First-principles data

Calculations on ordered HgS0.25Se0.5Te0.25 (P2/m) (at the lattice parameters of Pb4SSe2Te) with r²SCAN yield an electronic density of states near the Fermi level (within about 0.2 eV) of 0.679 states/eV per atom.
With r²SCAN, we obtain for ZrSn2 (I4/mcm) (at the lattice parameters of NbSn2) an electronic density of states near the Fermi level (within about 0.2 eV) of 0.696 states/eV per atom.
With AM05, we obtain for Ti4C5 (I4/m) (on the lattice of Ti4N5) an electronic density of states near the Fermi level (within about 0.2 eV) of 0.360 states/eV per atom.
Calculations on hexagonal HfB2 (+2.25% biaxial strain in (10-10), no Poisson relaxation) with OFR2 yield an electronic density of states near the Fermi level (within about 0.2 eV) of 0.098 states/eV per atom, a strain energy of 18.65 meV per atom and a mean in-plane stress σ_∥ (positive = tensile) of 13.26 GPa.
With LDA, we obtain for CaAu5Si2 (Immm) (uniaxially strained by -1% along [010]) an electronic density of states near the Fermi level (within about 0.2 eV) of 0.314 states/eV per atom.
Calculations on Pt5Ag (P4/mmm) with r²SCAN yield an electronic density of states near the Fermi level (within about 0.2 eV) of 1.340 states/eV per atom.
With r²SCAN, we obtain for Ir3Si (P4/mmm) an electronic density of states near the Fermi level (within about 0.2 eV) of 1.153 states/eV per atom, a mean Fermi velocity ⟨v_F⟩ of 3.532 10⁵ m/s, a direction-averaged ω_p of 6.475 eV, a free-carrier plasma energy in the ab plane of 6.735 eV, a Drude plasma energy ħω_p along the c axis of 5.920 eV and a ρ_0λ averaged over transport directions of 5.610 10⁻¹⁶ Ω m².
With LAK, we obtain for Ti2InZn (P4/mmm) an electronic density of states near the Fermi level (within about 0.2 eV) of 1.076 states/eV per atom and a mean Fermi velocity ⟨v_F⟩ of 2.294 10⁵ m/s.
Calculations on Co2Al3 (I4/mmm) with TM yield an electronic density of states near the Fermi level (within about 0.2 eV) of 0.272 states/eV per atom, a spin polarisation of the electronic states near the Fermi level of 63.10 % and a largest on-site spin moment of 0.632 μ_B.
Calculations on TiAgB (Cmcm) (biaxial ε_∥ = +2.4%, (100) plane) with BLYP yield an electronic density of states near the Fermi level (within about 0.2 eV) of 0.484 states/eV per atom.
With PBEsol, we obtain for MgYCu4 (F-43m) an electronic density of states near the Fermi level (within about 0.2 eV) of 0.457 states/eV per atom.
Calculations on the (110) surface plane of Cr5Al (P4/mmm) (4.1 Å slab) with PBEsol yield an electronic density of states near the Fermi level (within about 0.2 eV) of 1.099 states/eV per atom and a largest on-site spin moment of 0.000 μ_B.
Calculations on B4N3As (P3m1) (biaxial ε_∥ = +1.2%, (0001) plane) with HSE06 yield an electronic density of states near the Fermi level (within about 0.2 eV) of 0.074 states/eV per atom.
Calculations on Sc3Pt2 (P-3m1) with AM05+SOC yield an electronic density of states near the Fermi level (within about 0.2 eV) of 0.567 states/eV per atom.
Calculations on Au5NiSb (P4/mmm) with LDA yield an electronic density of states near the Fermi level (within about 0.2 eV) of 0.514 states/eV per atom.
Calculations on PbSnZnSe3 (I4mm) with r²SCAN (remark: doubtful: the average over energy may be far from the value at the Fermi level itself, and can even change the other way) yield an electronic density of states near the Fermi level (within about 0.2 eV) of 0.091 states/eV per atom.
Calculations on HfTa2 (P-6m2) with PBEsol yield an electronic density of states near the Fermi level (within about 0.2 eV) of 1.127 states/eV per atom, a mean Fermi velocity ⟨v_F⟩ of 3.632 10⁵ m/s, a direction-averaged ω_p of 5.199 eV, a free-carrier plasma energy in the ab plane of 5.452 eV, a Drude plasma energy ħω_p along the c axis of 4.653 eV and a ρ_0λ averaged over transport directions of 8.310 10⁻¹⁶ Ω m².
With WC, we obtain for CaMgZnAl (F-43m) (under 4.5 GPa) an electronic density of states near the Fermi level (within about 0.2 eV) of 0.292 states/eV per atom and a mean Fermi velocity ⟨v_F⟩ of 9.300 10⁵ m/s.
Calculations on ordered SrRu2GeAs0.5P0.5 (Amm2) (biaxial ε_∥ = +1%, (100) plane) with MGGAC yield an electronic density of states near the Fermi level (within about 0.2 eV) of 0.435 states/eV per atom.
Calculations on ScWF6 (Fm-3m) with HSE06 yield an electronic density of states near the Fermi level (within about 0.2 eV) of 1.305 states/eV per atom.
With LDA, we obtain for TlInS (Cmcm) an electronic density of states near the Fermi level (within about 0.2 eV) of 0.198 states/eV per atom.
With WC, we obtain for the (10-11) surface plane of Sr4In2Ga (R-3m) (9.5 Å slab) an electronic density of states near the Fermi level (within about 0.2 eV) of 1.286 states/eV per atom.
With AM05, we obtain for NiAs-type NbS (P6_3/mmc) an electronic density of states near the Fermi level (within about 0.2 eV) of 0.653 states/eV per atom, a mean Fermi velocity ⟨v_F⟩ of 5.438 10⁵ m/s, a shear modulus (VRH average) of 111.9 GPa, an E_Hill of 284.0 GPa, an elastic constant C11 of 284.7 GPa and an elastic constant C12 of 151.0 GPa.
With HSE06, we obtain for CrRh2 (Immm) (remark: not the ground state; doubtful) an electronic density of states near the Fermi level (within about 0.2 eV) of 0.777 states/eV per atom, a mean Fermi velocity ⟨v_F⟩ of 4.835 10⁵ m/s, a shear modulus (VRH average) of 128.4 GPa, an E_Hill of 335.2 GPa, a polycrystalline Poisson's ratio ν (Hill average) of 0.305 and a polycrystalline longitudinal sound velocity of 6.409 km s⁻¹.
With WC, we obtain for ordered SrMgSi0.5Ge0.5 (P4mm) an electronic density of states near the Fermi level (within about 0.2 eV) of 0.098 states/eV per atom.
With HSE06, we obtain for NbB2 (Pmmn) an electronic density of states near the Fermi level (within about 0.2 eV) of 0.411 states/eV per atom.
Calculations on SbO2At (Cmcm) (biaxial ε_∥ = +2%, (001) plane) with HSE06+D3(BJ) yield an electronic density of states near the Fermi level (within about 0.2 eV) of 0.193 states/eV per atom, a strain energy of 10.63 meV per atom and a mean in-plane stress σ_∥ (positive = tensile) of 4.250 GPa.
Calculations on Pd5Ag2Se (I4mm) with r²SCAN yield an electronic density of states near the Fermi level (within about 0.2 eV) of 0.422 states/eV per atom, a shear modulus (VRH average) of 25.40 GPa, an E_Hill of 71.35 GPa, an elastic constant C11 of 129.7 GPa, an elastic constant C12 of 118.6 GPa and an elastic constant C13 of 108.7 GPa.
Calculations on Si5CSn4 (R3m) (biaxial ε_∥ = -1%, (11-20) plane) with LDA yield an electronic density of states near the Fermi level (within about 0.2 eV) of 0.078 states/eV per atom.
With PBEsol, we obtain for La2AgCu (Fm-3m) an electronic density of states near the Fermi level (within about 0.2 eV) of 1.059 states/eV per atom, a mean Fermi velocity ⟨v_F⟩ of 3.447 10⁵ m/s, a shear modulus (VRH average) of 15.34 GPa, an E_Hill of 42.32 GPa, an elastic constant C11 of 70.84 GPa and an elastic constant C12 of 52.28 GPa.
Calculations on Ti4InGeC2 (P-6m2) with AM05 yield an electronic density of states near the Fermi level (within about 0.2 eV) of 0.407 states/eV per atom.
Calculations on Pd2Au2Sn (P3m1) with r²SCAN yield an electronic density of states near the Fermi level (within about 0.2 eV) of 0.372 states/eV per atom.